Computed values

With r²SCAN+rVV10, we obtain for Y6Pt2Te3Se in C2/m a formation energy per atom of -1.6 eV atom⁻¹.

With r²SCAN+rVV10, we obtain for tetragonal NbTe4 (niobium tetratelluride) in P4/mcc an average atomic basin volume of niobium from Bader analysis of 14.8 Å3 and an average atomic basin volume of tellurium from Bader analysis of 33.1 Å3.